r²SCAN gives Ta3Nb13 [Amm2] (remark: metallic, and in good metals electrons carry most of the heat) a Pugh's ratio B/G of 5.51, a longitudinal acoustic velocity of 4.71 km s⁻¹, a transverse acoustic velocity of 1.80 km s⁻¹, a mean sound velocity vm of 2.04 km s⁻¹, a Debye temp. of 232 K and a minimum lattice thermal conductivity κ_min of 0.67 W/(m K).

r²SCAN predicts that Cr3GaC [Cmcm] has an average Cr Bader charge of 0.76 e, an average Ga Bader charge of -0.63 e and an average C Bader charge of -1.64 e.

r2SCAN with spin–orbit coupling predicts that electrons in TeSe2 [R-3m] (remark: The undoped crystal's own electrons and holes change the coefficient by 10 μV/K or more up to 10¹⁸ per cm³ at 300 K, up to 10¹⁹ at 600 K and up to 10¹⁹ at 900 K, and the second set's often at heavier doping and lower temperature too. Those values hang on the gap, and on giving electrons and holes the same relaxation time. r2SCAN usually makes a gap too narrow. HSE06 gives these bands a gap of 0.25 eV) has a thermoelectric power at 300 K and a carrier density of 1e+18 cm⁻³ of -154 uV/K, a thermoelectric power at 300 K and a carrier density of 1e+19 cm⁻³ of -74 uV/K and a thermoelectric power at 300 K and a carrier density of 1e+20 cm⁻³ of -44 uV/K.

PBE predicts that KAg11V4O16 [Pbca] has a heat of formation of -1.20 eV/atom.